Calculated properties

Formula  Space group  Method  Vibrational entropy (50 K) [J/(mol K)]  Vibrational entropy (100 K) [J/(mol K)]  Vibrational entropy (200 K) [J/(mol K)]  Vibrational entropy (298 K) [J/(mol K)]  Vibrational entropy (600 K) [J/(mol K)]  Vibrational entropy (1000 K) [J/(mol K)]
Cd4Al6O12Te  I-43m  r²SCAN  48  143  320  467  796  1070